First-principles data

According to r2SCAN+rVV10, monoclinic CuScSrTe<sub>3</sub> (space group P2<sub>1</sub>/m) has a quadrupole coupling size (Cu) of 6.76 MHz, a highest NQR line (Cu) of 3.43 MHz, a field gradient Vzz (Sc) of -0.94 ×10²¹ V/m², a field gradient's asymmetry (Sc) of 0.13, a quadrupole coupling size (Sc) of 4.99 MHz and a highest NQR line (Sc) of 1.07 MHz. According to DFT-r2SCAN, orthorhombic Ag<sub>10</sub>BaIn<sub>2</sub> (space group Fmmm) has a quadrupole coupling size (In) of 70.8 MHz and a highest NQR line (In) of 11.2 MHz. At the r2SCAN+rVV10 level, orthorhombic Cs<sub>2</sub>S<sub>2</sub>Zn (space group Ibam) shows a quadrupole coupling size (Zn) of 5.48 MHz, a highest NQR line (Zn) of 1.61 MHz, a field gradient Vzz (S) of -5.55 ×10²¹ V/m², a field gradient's asymmetry (S) of 0.32, a quadrupole coupling size (S) of 9.32 MHz and a highest NQR line (S) of 4.74 MHz. At the r2SCAN+U+rVV10 level, Cl₈H₂MoRb (space group P1̄) shows a quadrupole coupling size (Mo) of 6.91 MHz, a highest NQR line (Mo) of 1.89 MHz, a field gradient Vzz (H) of 2.19 ×10²¹ V/m², a field gradient's asymmetry (H) of 0.01, a quadrupole coupling size (H) of 0.151 MHz and a highest NQR line (H) of 0.114 MHz. At the DFT-r2SCAN level, BaMg6Al2 (space group P4/mmm) shows a quadrupole coupling size (Al) of 2.97 MHz and a highest NQR line (Al) of 0.891 MHz. According to DFT-r2SCAN, rhombohedral BaGaMgPd (space group R3m) has a quadrupole coupling size (Mg) of 14.1 MHz, a highest NQR line (Mg) of 4.24 MHz, a field gradient Vzz (Pd) of 4.77 ×10²¹ V/m², a field gradient's asymmetry (Pd) of 0.00, a quadrupole coupling size (Pd) of 76.2 MHz and a highest NQR line (Pd) of 22.8 MHz. According to r2SCAN+rVV10, triclinic BrCl<sub>4</sub>Ta (space group P-1) has a quadrupole coupling size (Br) of 217 MHz and a highest NQR line (Br) of 110 MHz. According to r2SCAN+rVV10, RbLiCd₂Cl₆ (space group C2/c, No. 15) has a quadrupole coupling size (Li) of 0.046 MHz, a highest NQR line (Li) of 0.024 MHz, a field gradient Vzz (Cd) of -6.10 ×10²¹ V/m² and a field gradient's asymmetry (Cd) of 0.98. At the DFT-r2SCAN level, tetragonal BaGa<sub>2</sub>GeMn (space group P4/mmm) shows a quadrupole coupling size (Mn) of 8.11 MHz, a highest NQR line (Mn) of 2.43 MHz, a field gradient Vzz (Ga) of -15.9 ×10²¹ V/m², a field gradient's asymmetry (Ga) of 0.32, a quadrupole coupling size (Ga) of 65.9 MHz and a highest NQR line (Ga) of 33.5 MHz. At the r2SCAN+rVV10 level, CsTaSiSe5 (space group P-1) shows a quadrupole coupling size (Ta) of 608 MHz, a highest NQR line (Ta) of 128 MHz, a field gradient Vzz (Si) of 1.75 ×10²¹ V/m² and a field gradient's asymmetry (Si) of 0.79. According to DFT-r2SCAN, tetragonal Ba<sub>2</sub>LaNb<sub>5</sub>O<sub>15</sub> (space group P4/mbm) has a quadrupole coupling size (La) of 9.26 MHz and a highest NQR line (La) of 1.98 MHz. At the r2SCAN+rVV10 level, monoclinic C<sub>16</sub>H<sub>14</sub>Cl<sub>2</sub>N<sub>2</sub>O<sub>2</sub> (space group P2<sub>1</sub>/c) shows a quadrupole coupling size (N) of 3.73 MHz, a highest NQR line (N) of 3.15 MHz, a field gradient Vzz (Cl) of 35.2 ×10²¹ V/m², a field gradient's asymmetry (Cl) of 0.11, a quadrupole coupling size (Cl) of 69.6 MHz and a highest NQR line (Cl) of 34.9 MHz. At the r2SCAN+rVV10 level, Rb2LaBiTe4 (space group P2/m) shows a quadrupole coupling size (Bi) of 64.5 MHz and a highest NQR line (Bi) of 10.3 MHz. According to DFT-r2SCAN, tetragonal B<sub>2</sub>CoHf<sub>2</sub> (space group P4/mbm) has a quadrupole coupling size (Co) of 23.9 MHz, a highest NQR line (Co) of 5.11 MHz, a field gradient Vzz (B) of 0.41 ×10²¹ V/m², a field gradient's asymmetry (B) of 0.43, a quadrupole coupling size (B) of 0.402 MHz and a highest NQR line (B) of 0.207 MHz. According to DFT-r2SCAN, AuLaP₂Zn (space group P3m1) has a quadrupole coupling size (Zn) of 2.57 MHz and a highest NQR line (Zn) of 0.772 MHz. At the DFT-r2SCAN level, cubic GeMn<sub>2</sub>S<sub>4</sub> (space group Fd-3m) shows a quadrupole coupling size (Ge) of 0.352 MHz, a highest NQR line (Ge) of 0.058 MHz, a field gradient Vzz (S) of 16.6 ×10²¹ V/m², a field gradient's asymmetry (S) of 0.02, a quadrupole coupling size (S) of 27.8 MHz and a highest NQR line (S) of 13.9 MHz. At the DFT-r2SCAN level, orthorhombic Au<sub>2</sub>Ba<sub>2</sub>In (space group Cmmm) shows a quadrupole coupling size (In) of 84.8 MHz and a highest NQR line (In) of 13.0 MHz. At the DFT-r2SCAN level, orthorhombic Br<sub>2</sub>Hg<sub>5</sub>O<sub>4</sub> (space group Ibam) shows a quadrupole coupling size (Br) of 42.1 MHz and a highest NQR line (Br) of 22.5 MHz. At the DFT-r2SCAN level, tetragonal FNZn<sub>2</sub> (space group I-42d) shows a quadrupole coupling size (N) of 0.195 MHz, a highest NQR line (N) of 0.146 MHz, a field gradient Vzz (F) of 0.27 ×10²¹ V/m² and a field gradient's asymmetry (F) of 0.00. According to DFT-r2SCAN, monoclinic NaS<sub>4</sub>ScSi (space group P2<sub>1</sub>/m) has a quadrupole coupling size (Sc) of 17.8 MHz, a highest NQR line (Sc) of 3.54 MHz, a field gradient Vzz (Si) of 1.27 ×10²¹ V/m² and a field gradient's asymmetry (Si) of 0.74. At the DFT-r2SCAN level, tetragonal PdRhY<sub>2</sub> (space group P4/mmm) shows a quadrupole coupling size (Pd) of 14.8 MHz and a highest NQR line (Pd) of 4.43 MHz. According to r2SCAN+rVV10, Li2C6H4O8S2·2H2O (space group P-1) has a quadrupole coupling size (S) of 2.64 MHz and a highest NQR line (S) of 1.43 MHz. At the DFT-r2SCAN level, monoclinic Cu<sub>2</sub>Na<sub>2</sub>Se<sub>4</sub>Th (space group C2/m) shows a quadrupole coupling size (Cu) of 8.29 MHz, a highest NQR line (Cu) of 4.20 MHz, a field gradient Vzz (Th) of 7.91 ×10²¹ V/m², a field gradient's asymmetry (Th) of 0.09, a quadrupole coupling size (Th) of 595 MHz and a highest NQR line (Th) of 178 MHz. According to DFT-r2SCAN, rhombohedral IrLa<sub>6</sub>Ru (space group R-3) has a quadrupole coupling size (Ru) of 2.82 MHz and a highest NQR line (Ru) of 0.846 MHz. At the DFT-r2SCAN level, rhombohedral LuO<sub>2</sub>Sc (space group R-3m) shows a quadrupole coupling size (Sc) of 74.3 MHz, a highest NQR line (Sc) of 15.9 MHz, a field gradient Vzz (O) of -1.96 ×10²¹ V/m², a field gradient's asymmetry (O) of 0.00, a quadrupole coupling size (O) of 1.21 MHz and a highest NQR line (O) of 0.363 MHz. At the DFT-r2SCAN level, orthorhombic TaTi<sub>3</sub>Zn<sub>2</sub> (space group Pmmm) shows a quadrupole coupling size (Zn) of 8.18 MHz and a highest NQR line (Zn) of 2.34 MHz. At the r2SCAN+rVV10 level, triclinic C<sub>14</sub>H<sub>15</sub>ClHg<sub>2</sub>I<sub>2</sub>N<sub>2</sub>OS (space group P-1) shows a quadrupole coupling size (S) of 32.6 MHz, a highest NQR line (S) of 16.5 MHz, a field gradient Vzz (Cl) of 16.4 ×10²¹ V/m², a field gradient's asymmetry (Cl) of 0.15, a quadrupole coupling size (Cl) of 32.4 MHz and a highest NQR line (Cl) of 16.2 MHz. According to DFT-r2SCAN, MgIr3In2 (space group P4/mmm) has a quadrupole coupling size (In) of 18.7 MHz and a highest NQR line (In) of 3.12 MHz. According to r2SCAN+U+rVV10, KAg2CrCl6 (space group R3) has a quadrupole coupling size (Cr) of 0.254 MHz and a highest NQR line (Cr) of 0.127 MHz. According to r2SCAN+U, hexagonal BaCCuF<sub>2</sub>O<sub>3</sub> (space group P6<sub>3</sub>/m) has a quadrupole coupling size (Cu) of 137 MHz, a highest NQR line (Cu) of 68.4 MHz, a field gradient Vzz (C) of 3.06 ×10²¹ V/m², a field gradient's asymmetry (C) of 0.00, a field gradient Vzz (O) of 11.6 ×10²¹ V/m² and a field gradient's asymmetry (O) of 0.59. According to DFT-r2SCAN, orthorhombic Ga<sub>2</sub>MoTi<sub>8</sub> (space group Immm) has a quadrupole coupling size (Ga) of 8.71 MHz and a highest NQR line (Ga) of 4.74 MHz. According to DFT-r2SCAN, Ba2HfO2S2 (space group I4/mmm) has a quadrupole coupling size (Hf) of 1153 MHz, a highest NQR line (Hf) of 247 MHz, a field gradient Vzz (O) of 1.04 ×10²¹ V/m², a field gradient's asymmetry (O) of 0.97, a quadrupole coupling size (O) of 0.646 MHz and a highest NQR line (O) of 0.172 MHz.